{"compound": "cubic LiCs₂SbCl₆", "space_group": "Fm3̄m", "method": "r2SCAN+rVV10 shifted to the HSE06 gap", "onset of direct absorption at 10 per μm [eV]": 4.18, "direct absorption at 589 nm [per μm]": 0.00, "efficiency of an ideal solar cell 0.5 μm thick by direct absorption [%]": 0.0}
{"compound": "trigonal ordered Mg₀.₅Zn₀.₅O", "space_group": "P3m1", "system": "O vacancy (VO), site 1a at 0 0 0.61, in the growth that favours it most", "method": "r2SCAN with HSE06 band edges", "remark": "further charges may be stable", "formation energy with Fermi level at valence band top (charge +2) [eV]": -2.61, "formation energy with Fermi level at valence band top (charge +1) [eV]": -0.61, "formation energy with Fermi level at valence band top (charge 0) [eV]": 1.26}
{"compound": "alpha-tellurium dioxide", "system": "-1% uniaxial strain along [001]", "method": "SevenNet-0 (machine-learned potential)", "energy relative to the unstrained cell [meV/atom]": 0.254, "uniaxial stress, positive in tension [GPa]": -0.527}
{"compound": "tetragonal Pd₂DySi₂", "space_group": "I4/mmm", "method": "r2SCAN", "reflectance (450 nm) [%]": 42, "reflectance (550 nm) [%]": 51, "reflectance (633 nm) [%]": 59, "reflectance (650 nm) [%]": 59}